Calculated properties

- NbAuAl in P63/mmc, #194: r2SCAN E_above_hull 80 meV per atom, E_coh 4.81 eV/atom, density of states at the Fermi level 0.50 per eV per atom, band value of the electronic specific heat coefficient 3.54 mJ/(mol K²), volumetric mass density 10.5 g/cm3, formation energy with SOC -0.356 eV/atom
- Nb6PdAu in Cmmm: r2SCAN E_above_hull 87 meV per atom, E_coh 5.84 eV/atom, density of states at the Fermi level 0.89 per eV per atom, band value of the electronic specific heat coefficient 16.72 mJ/(mol K²), volumetric mass density 10.26 g/cm3, formation energy with SOC -0.092 eV/atom
- Ni2GaGe3 in C2221, #20: r2SCAN E_above_hull 52 meV per atom, E_coh 4.15 eV/atom, density of states at the Fermi level 0.23 per eV per atom, band value of the electronic specific heat coefficient 3.24 mJ/(mol K²), volumetric mass density 7.73 g/cm3
- Zr5TaRh6 in C2/m: r2SCAN E_above_hull 0.0 meV per atom, E_coh 6.58 eV/atom, density of states at the Fermi level 0.45 per eV per atom, band value of the electronic specific heat coefficient 12.8 mJ/(mol K²), volumetric mass density 9.74 g/cm3, formation energy with SOC -0.824 eV/atom
- KPb(CO3)2 in C2/c, #15: r2SCAN E_above_hull 48 meV per atom, E_coh 5.09 eV/atom, density of states at the Fermi level 0.23 per eV per atom, band value of the electronic specific heat coefficient 5.5 mJ/(mol K²), volumetric mass density 4.23 g/cm3, formation energy with SOC -1.463 eV/atom
- Sc8SbTe3 in Pm, #6: r2SCAN E_above_hull 0.0 meV per atom, E_coh 4.39 eV/atom, density of states at the Fermi level 0.68 per eV per atom, band value of the electronic specific heat coefficient 19.2 mJ/(mol K²), volumetric mass density 5.02 g/cm3, formation energy with SOC -0.916 eV/atom
- Nb4MnRu5 in C2/m, #12: r2SCAN E_above_hull 95 meV per atom, E_coh 6.26 eV/atom, density of states at the Fermi level 0.69 per eV per atom, band value of the electronic specific heat coefficient 16.3 mJ/(mol K²), volumetric mass density 10.05 g/cm3
- Tm5Ni2In4 in Pbam, #55: r2SCAN E_above_hull 0.0 meV per atom, density of states at the Fermi level 0.55 per eV per atom, band value of the electronic specific heat coefficient 14.2 mJ/(mol K²), volumetric mass density 9.67 g/cm3
- Y6PtTe3Se2 in C2/m, #12: r2SCAN+rVV10 E_above_hull 27 meV per atom, E_coh 5.47 eV/atom, density of states at the Fermi level 0.45 per eV per atom, band value of the electronic specific heat coefficient 12.7 mJ/(mol K²), volumetric mass density 6.57 g/cm3, formation energy with SOC -1.706 eV/atom
- CaLa2Cu6 in P6/mmm, #191: r2SCAN E_above_hull 19 meV per atom, E_coh 3.85 eV/atom, density of states at the Fermi level 0.60 per eV per atom, band value of the electronic specific heat coefficient 12.60 mJ/(mol K²), volumetric mass density 6.36 g/cm3
- ordered InSb0.5As0.5 in P-4m2, #115: r2SCAN+rVV10 E_above_hull 23 meV per atom, E_coh 3.05 eV/atom, density of states at the Fermi level 0.002 per eV per atom, band value of the electronic specific heat coefficient 0.008 mJ/(mol K²), volumetric mass density 5.65 g/cm3, formation energy with SOC -0.260 eV/atom
- Y4CuSe3 in Cmmm, #65: r2SCAN E_above_hull 30 meV per atom, E_coh 5.08 eV/atom, density of states at the Fermi level 0.61 per eV per atom, band value of the electronic specific heat coefficient 11.52 mJ/(mol K²), volumetric mass density 5.69 g/cm3
- ScZrFeRu in F-43m, #216: r2SCAN E_above_hull 158 meV per atom, E_coh 5.46 eV/atom, density of states at the Fermi level 0.46 per eV per atom, band value of the electronic specific heat coefficient 4.32 mJ/(mol K²), volumetric mass density 7.57 g/cm3
- Ni5Si in Cmmm: r2SCAN E_above_hull 28 meV per atom, E_coh 4.92 eV/atom, density of states at the Fermi level 0.82 per eV per atom, band value of the electronic specific heat coefficient 11.58 mJ/(mol K²), volumetric mass density 8.51 g/cm3
- Sr3ScV2O9 in P-3m1, #164: r2SCAN+U E_above_hull 50 meV per atom, density of states at the Fermi level 0.17 per eV per atom, band value of the electronic specific heat coefficient 6.1 mJ/(mol K²), volumetric mass density 5.14 g/cm3
- Ta4CoC2 in Cmcm: r2SCAN E_above_hull 45 meV per atom, E_coh 7.95 eV/atom, density of states at the Fermi level 0.52 per eV per atom, band value of the electronic specific heat coefficient 8.61 mJ/(mol K²), volumetric mass density 14.49 g/cm3, formation energy with SOC -0.558 eV/atom
- NiPdGa in P4/nmm: r2SCAN E_above_hull 44 meV per atom, E_coh 4.31 eV/atom, density of states at the Fermi level 0.50 per eV per atom, band value of the electronic specific heat coefficient 3.51 mJ/(mol K²), volumetric mass density 9.73 g/cm3
- Y2AuAl in Amm2: r2SCAN E_above_hull 30 meV per atom, E_coh 4.51 eV/atom, density of states at the Fermi level 0.69 per eV per atom, band value of the electronic specific heat coefficient 6.48 mJ/(mol K²), volumetric mass density 6.85 g/cm3, formation energy with SOC -0.716 eV/atom
- Ca3Au5Zn6 in Pmmn, #59: r2SCAN E_above_hull 0.0 meV per atom, E_coh 2.85 eV/atom, density of states at the Fermi level 0.37 per eV per atom, band value of the electronic specific heat coefficient 12.2 mJ/(mol K²), volumetric mass density 9.24 g/cm3, formation energy with SOC -0.566 eV/atom
- Y2Ni3RhGa4 in P-4m2: r2SCAN E_above_hull 14 meV per atom, E_coh 4.58 eV/atom, density of states at the Fermi level 0.59 per eV per atom, band value of the electronic specific heat coefficient 13.8 mJ/(mol K²), volumetric mass density 7.48 g/cm3
- Ga5As3Te3 in Pmm2: r2SCAN+rVV10 E_above_hull 17 meV per atom, E_coh 3.29 eV/atom, density of states at the Fermi level 0.008 per eV per atom, band value of the electronic specific heat coefficient 0.20 mJ/(mol K²), volumetric mass density 5.53 g/cm3, formation energy with SOC -0.394 eV/atom
- La4Ni3In16 in P4/mmm: r2SCAN E_above_hull 23 meV per atom, E_coh 3.43 eV/atom, density of states at the Fermi level 0.42 per eV per atom, band value of the electronic specific heat coefficient 22.5 mJ/(mol K²), volumetric mass density 7.73 g/cm3
- Cs5PaO6 in C2/m: r2SCAN+rVV10 E_above_hull 51 meV per atom, E_coh 4.42 eV/atom, density of states at the Fermi level 0.55 per eV per atom, band value of the electronic specific heat coefficient 15.6 mJ/(mol K²), volumetric mass density 5.80 g/cm3, formation energy with SOC -2.144 eV/atom
- La3Pt8Ga in R3m, #160: r2SCAN E_above_hull 59 meV per atom, E_coh 6.03 eV/atom, density of states at the Fermi level 0.61 per eV per atom, band value of the electronic specific heat coefficient 17.3 mJ/(mol K²), volumetric mass density 14.41 g/cm3, formation energy with SOC -0.996 eV/atom
- Y8Sb4AsSe3 in R-3m, #166: r2SCAN+rVV10 E_above_hull 16 meV per atom, E_coh 5.28 eV/atom, density of states at the Fermi level 0.33 per eV per atom, band value of the electronic specific heat coefficient 12.5 mJ/(mol K²), volumetric mass density 5.88 g/cm3, formation energy with SOC -1.713 eV/atom
- MgNiRhSb in F-43m, #216: r2SCAN E_above_hull 143 meV per atom, E_coh 3.93 eV/atom, density of states at the Fermi level 0.60 per eV per atom, band value of the electronic specific heat coefficient 5.68 mJ/(mol K²), volumetric mass density 8.47 g/cm3, formation energy with SOC -0.334 eV/atom
- La5ZnTe4 in I4/m, #87: r2SCAN+rVV10 E_above_hull 11 meV per atom, E_coh 4.81 eV/atom, density of states at the Fermi level 0.49 per eV per atom, band value of the electronic specific heat coefficient 11.6 mJ/(mol K²), volumetric mass density 6.36 g/cm3, formation energy with SOC -1.522 eV/atom
- Ca2Fe5B4 in Fmmm, #69: r2SCAN E_above_hull 109 meV per atom, E_coh 4.89 eV/atom, density of states at the Fermi level 0.40 per eV per atom, band value of the electronic specific heat coefficient 10.2 mJ/(mol K²), volumetric mass density 5.04 g/cm3
- Bi5Cu4S10 in C2/m: r2SCAN E_above_hull 7 meV per atom, E_coh 3.34 eV/atom, density of states at the Fermi level 0.38 per eV per atom, band value of the electronic specific heat coefficient 16.9 mJ/(mol K²), volumetric mass density 6.43 g/cm3, formation energy with SOC -0.291 eV/atom [expt.: density 6.39 g/cm³ (single crystal, X-ray density, X-ray diffraction)]
- Cs2TlCu2Cl6 in C2/m: r2SCAN+rVV10 E_above_hull 59 meV per atom, E_coh 3.21 eV/atom, density of states at the Fermi level 0.60 per eV per atom, band value of the electronic specific heat coefficient 15.4 mJ/(mol K²), volumetric mass density 3.90 g/cm3, formation energy with SOC -1.374 eV/atom
- Zr2C in Pnma: r2SCAN E_above_hull 54 meV per atom, E_coh 7.02 eV/atom, density of states at the Fermi level 0.68 per eV per atom, band value of the electronic specific heat coefficient 4.83 mJ/(mol K²), volumetric mass density 6.21 g/cm3
- Nb2Fe3Ru in R-3m, #166: r2SCAN E_above_hull 51 meV per atom, E_coh 5.61 eV/atom, density of states at the Fermi level 0.76 per eV per atom, band value of the electronic specific heat coefficient 10.74 mJ/(mol K²), volumetric mass density 8.86 g/cm3